| Formula | Space group | System | Functional | Remark | Result |
|---|---|---|---|---|---|
| In3AsSe6 | P-1 | indium on the arsenic site (In_{As}), under the most favorable growth conditions for the defect | r2SCAN+rVV10 with HSE06 band edges | further charges may be stable | formation energy with the Fermi level at midgap 0.19 eV |
| Rb6Au2OCl2 | C2/m | - | r2SCAN+rVV10 | - | calculated smallest direct gap including spin–orbit coupling (SOC) 1.50 eV |